Formula & Space group & System & Functional & γ [mJ/(mol K²)] \\
\hline
Fe4CoCu3B4 & Amm2 & - & PBEsol+DMFT & 123.5 \\
Ru2Co & P-3m1 & - & PBEsol+DMFT & 15.849 \\
Ni6In2N & Fm-3m & (111) surface plane, thickness t = 8.7 Å & PBEsol+DMFT & 27.360 \\
SnMoS2Se2 & Pm & - & PBEsol+DMFT & 2.454 \\
V5S8 & C2/m & (100) biaxial strain, ε∥ = +1.5%, ε⊥ = 0 & PBEsol+DMFT & 75.65 \\
Co3Ga & Pm-3m & - & PBEsol+DMFT & 48.20 \\
VCo2Pb & I4/mmm & fixed VCo2Ge cell & PBEsol+DMFT & 29.192 \\
Ti2PtAl3 & Cmmm & - & PBEsol+DMFT & 12.978 \\
Co3Cu & R-3m & (11-20) surface plane, thickness t = 3.7 Å & PBEsol+DMFT & 164.56 \\
FePSe & Pmn2_1 & - & PBEsol+DMFT & 24.192 \\
Zr2NiSi & Pmmn & - & PBEsol+DMFT & 10.556 \\
CoNi5Al & I4mm & - & PBEsol+DMFT & 105.56 \\
LuCo2Ge2 & I4/mmm & - & PBEsol+DMFT & 8.840 \\
VPt4Se10 & C2/m & - & PBEsol+DMFT & 65.19 \\
HfFe4Zr & F-43m & - & PBEsol+DMFT & 53.532 \\
Hf2Zr2NbS10 & P3m1 & under an applied pressure of 1.5 GPa & PBEsol+DMFT & 8.12 \\